Simulation summary

Q: What does HSE06+D3 give for Si$_{6}$H$_{14}$O$_{5}$ (C2) (at 3 GPa)?
A: The theoretical minimum direct band gap is 4.713 eV.

Q: What does PET-OMat-S (machine-learned potential) give for CuHg$_{2}$GaSe$_{3}$S (Cm)?
A: The softest optical mode frequency at q = 0 (negative if unstable) is 31.41 cm⁻¹.

Q: What does r2SCAN give for LaAgIn2 (Cmcm)?
A: The per-atom electron population of the occupied In(5s) states is 1.1, the In 5s-band center vs. E$_{F}$ (occupied states) is -5.79 eV, the per-atom electron population of the occupied In(5p) states is 2.2 and the In 5p-band center vs. E$_{F}$ (occupied states) is -2.51 eV.

Q: What does r2SCAN+rVV10 give for MnInTiTe$_{3}$ (P2$_{1}$/m)?
A: The electric field gradient V$_{zz}$ at Mn is 2.96 ×10²¹ V/m², the asymmetry parameter of the electric field gradient at Mn is 0.04, the Mn quadrupolar coupling constant C$_{Q}$ (absolute value) is 23.6 MHz, the max. NQR freq. (Mn) is 7.08 MHz, the electric field gradient V$_{zz}$ at In is 1.74 ×10²¹ V/m² and the asymmetry parameter of the electric field gradient at In is 0.84.

Q: What does rVV10 give for a 2D form of orthorhombic copper germanate (2L) (remark: not the ground state)?
A: The cleavage energy is 0.74 J/m2.

Q: What does r2SCAN give for CuPt-ordered Ga$_{2}$AsP (R3m)?
A: The m$_{h}$ (∥ ab) is 0.27 mₑ and the c-axis hole mass m$_{h}$,c is 0.86 mₑ.

Q: What does r2SCAN+rVV10 give for Tl2RhCl6 (R-3)?
A: The Cl quadrupolar coupling constant C$_{Q}$ (absolute value) is 33.9 MHz and the max. NQR freq. (Cl) is 17.0 MHz.

Q: What does r2SCAN give for Cu$_{4}$AuGa$_{2}$ (Immm)?
A: The electric field gradient V$_{zz}$ at Ga is -3.94 ×10²¹ V/m², the asymmetry parameter of the electric field gradient at Ga is 0.16, the Ga quadrupolar coupling constant C$_{Q}$ (absolute value) is 16.3 MHz and the max. NQR freq. (Ga) is 8.18 MHz.

Q: What does r2SCAN+rVV10 give for C7H9NO2 (P-1)?
A: The theoretical lowest direct bandgap is 3.90 eV.

Task: estimate the r2SCAN+rVV10 result for CsAuTe (Pmma).
Answer: shear modulus 7.3 GPa, tensile modulus 19.2 GPa, Poisson's ratio σ 0.31, density ρ 6.51 g/cc, bulk modulus under hydrostatic loading 16.8 GPa and universal anisotropy 1.1

Q: What does r2SCAN shifted to the HSE06 gap give for CrGeON (Pmc2$_{1}$)?
A: The theoretical absorption onset relative to the band gap is 0.38 eV, the optical absorption edge at 10 μm⁻¹ (direct transitions only) is 1.73 eV, the direct contribution to the absorption coefficient at 589 nm is 34 per μm and the limiting efficiency of a 0.5-micrometre-thick solar cell based on the direct absorption spectrum is 20.7 %.

Q: What does LDA give for a 2D form of MnSeTe?
A: The magnetic moment per atom is 0.93 μ_B/atom.

Task: estimate the r2SCAN+rVV10 result for CaMgBi2 (P4/nmm).
Answer: per-atom electron population of the occupied Bi(6s) states 1.9, Bi 6s-band center vs. E$_{F}$ (occupied states) -10.87 eV, per-atom electron population of the occupied Bi(6p) states 4.2 and Bi 6p-band center vs. E$_{F}$ (occupied states) -2.41 eV

Task: estimate the r2SCAN result for Rb$_{2}$Sb$_{2}$OF$_{10}$ (P2$_{1}$/c).
Answer: single-crystal elastic constant C11 31.9 GPa, single-crystal elastic constant C12 3.8 GPa, single-crystal elastic constant C13 8.4 GPa, single-crystal elastic constant C22 28.9 GPa, single-crystal elastic constant C23 9.4 GPa and single-crystal elastic constant C33 39.6 GPa

Q: What does r2SCAN+rVV10 give for K2PbBr6 (P21/c)?
A: The energy above the ground-state hull is 41 meV/atom, the E$_{coh}$ is 2.76 eV per atom, the density ρ is 4.30 g/cc and the heat of formation with spin-orbit effects included is -1.201 eV per atom.

Q: What does r2SCAN give for the (001) surface plane of La$_{2}$Co$_{3}$NiP$_{4}$ (P$\bar{4}$m2) (outermost layer half a plane of La, subsurface P and, on the other side, outermost layer half a plane of La, subsurface Co)?
A: The γ$_{avg}$ is 1.72 J/m2 and the mean tensile surface stress τ (in-plane average) is 1.6 N/m.

Task: estimate the MACE-MPA-0 (machine-learned potential) result for TiGe2O6 (P-31m).
Answer: bulk modulus K 207 GPa

Task: estimate the r2SCAN result for Fr3CsBr4I4 (Amm2).
Answer: hole effective mass (harmonic mean over directions) 0.779 mₑ

Q: What does r2SCAN give for beryllium phosphate (C2/c)?
A: The first-neighbor distance r(P–O) is 1.51 Å and the first-neighbor distance r(Be–O) is 1.56 Å.

Task: estimate the r2SCAN result for LaCo$_{2}$GeB (I4mm).
Answer: electric field gradient V$_{zz}$ at La -15.1 ×10²¹ V/m², asymmetry parameter of the electric field gradient at La 0.00, La quadrupolar coupling constant C$_{Q}$ (absolute value) 75.3 MHz, max. NQR freq. (La) 16.1 MHz, electric field gradient V$_{zz}$ at Co -1.37 ×10²¹ V/m² and asymmetry parameter of the electric field gradient at Co 0.78

Q: What does r2SCAN give for CaPd4In6 (P-6m2)?
A: The unscreened Drude plasma energy is 5.32 eV, the minimum unscreened plasma energy over polarizations is 4.43 eV, the lowest-energy plasmon is 10.94 eV, the plasmonic quality factor −ε$_{1}$/ε$_{2}$ at 633 nm is 1.0, the absorptance averaged over the solar spectrum in the opaque limit is 27 % and the luminous transmittance of a 10 nm thick film is 31 %.

Q: What does r2SCAN+rVV10 give for calcium chlorite (Ccce) (absolute temperature 600 K)?
A: The wavenumber below which vibrational modes carry 50% of the heat current is 65 cm⁻¹ and the wavenumber below which vibrational modes carry 90% of the heat current is 198 cm⁻¹.

Task: estimate the r2SCAN result for Co3Ni (P63/mmc).
Answer: rate of change of the top mode's frequency with pressure 2.9 cm-1/GPa, Grüneisen constant of the highest-frequency vibration 2.26, γ$_{min}$ for phonon modes with ω ≥ 50 cm-1 1.5 and bulk modulus (K) 229 GPa

Q: What does HISS give for a Sb atom occupying a Se lattice site (Sb$_{\mathrm{Se}}$) (next to 1 Hf and 2 Ta) in TiHf$_{2}$TaSe$_{8}$ (C2/m) (on 1 of 24 sublattice sites)?
A: The average DOS within approximately ±0.4 eV of the Fermi level is 0.235 states/eV per atom.

Task: estimate the r2SCAN result for NbCrP (P$\bar{6}$2m).
Answer: largest local spin moment inside an integration sphere 2.01 Bohr magnetons

Q: What does r2SCAN+U give for Bi2CuO4 (I4/mmm)?
A: The energy above the ground-state hull is 121 meV/atom, the density ρ is 9.43 g/cc and the heat of formation with spin-orbit effects included is -0.977 eV per atom.
In experiments on Bi2CuO4 (P4/ncc), the density is 8.56 g/cm³.

Task: estimate the r2SCAN result for Ca5In2 (Ibam).
Answer: plasmonic quality factor −ε$_{1}$/ε$_{2}$ at 633 nm 0.40, absorptance averaged over the solar spectrum in the opaque limit 42 %, luminous transmittance of a 10 nm thick film 32 %, width of the energy range where the principal components of Re ε differ in sign 0.00 eV and mean ε2 over 800–2500 nm (interband only, no Drude term) 31

Task: estimate the r2SCAN+U result for Bi$_{4}$Mn$_{3}$ScO$_{12}$ (C2).
Answer: electron effective mass along [010] 1.5 mₑ and electron effective mass along c 18 mₑ

Q: What does r2SCAN with spin–orbit coupling give for Co$_{6}$NiAs$_{4}$ (P$\bar{6}$m2)?
A: The magneto-crystalline anisotropy energy density K$_{MCA}$ is -0.79 MJ/m³, the anisotropy energy E$_{ani}$ is -0.17 meV per magnetic atom and the spin magnetization is 0.20 T.

Task: estimate the vdW-DF-C09 result for Zr$_{2}$ZnN (R$\bar{3}$m).
Answer: average DOS within approximately ±0.2 eV of the Fermi level 0.575 states/eV per atom and mean Fermi velocity ⟨v$_{F}$⟩ 3.495 10⁵ m/s

Q: What does r2SCAN give for CaAg$_{2}$Ge$_{2}$ (I4/mmm)?
A: The Fermi-level density of states is 0.27 per eV per atom.

Q: What does r2SCAN+D3(BJ) give for tantalum diselenide (Fmm2)?
A: The average DOS within approximately ±0.2 eV of the Fermi level is 0.769 states/eV per atom and the mean Fermi velocity ⟨v$_{F}$⟩ is 2.724 10⁵ m/s.